C8F [P-6m2] / DFT-r2SCAN / cell volume V: 91.17 Å³ / number of atoms in the cell: 9
Bi4Co3Tm3 [I-43d] / DFT-PBE / cell volume V: 901.2 Å³ / number of atoms in the cell: 40
PbSb2O6-type strontium metaantimonate / WC / cell volume V: 130.3 Å³ / number of atoms in the cell: 9 / volume per atom: 14.48 Å³
AgGeF6 [P-1] / SevenNet-l3i5 (machine-learned potential) / cell volume V (Z = 1): 114.2 Å³
Cu3Lu3SeS5 [P31m] / DFT-PBEsol / cell volume V: 230.6 Å³ / number of atoms in the cell: 12 / volume per atom: 19.21 Å³
Fe5B2 [Cmmm] / DFT-r2SCAN / cell volume V (Z = 2): 136.1 Å³ / volume per atom: 9.720 Å³
AlGa3As2Sb2 [Pmm2] / r2SCAN+rVV10 / cell volume V (8 atoms): 204.2 Å³
Li6TeO6 [R-3] / DFT-PBEsol / cell volume V (hexagonal axes, Z = 3): 343.7 Å³
CuRh2Ti [P4/mmm] / DFT-r2SCAN / cell volume V: 53.74 Å³ / number of atoms in the cell: 4 / volume per atom: 13.43 Å³
ZrTiAu2Al2 [C2/m] / DFT-HSE06 / cell volume V (12 atoms): 207.2 Å³
RuTlO3 [P-31c] / DFT-r2SCAN / cell volume V (20 atoms): 335.4 Å³
CoNbSi [F-43m] / DFT-r2SCAN / cell volume V (12 atoms): 175.3 Å³
NiPdCoFe3 [Cm] / EAM (force field) / cell volume V: 145.6 Å³ / number of atoms in the cell: 12
yuanjiangite (SnAu) / DFT-r2SCAN / cell volume V: 92.00 Å³ / number of atoms in the cell: 4 / volume per atom: 23.00 Å³
TaAu3Te4 [P-43m] / PET-OMAD-S (machine-learned potential) / cell volume V: 244.4 Å³ / number of atoms in the cell: 8
InAl5As3P3 [P3m1] / vdW-DF-cx / cell volume V: 271.2 Å³ / number of atoms in the cell: 12 / volume per atom: 22.60 Å³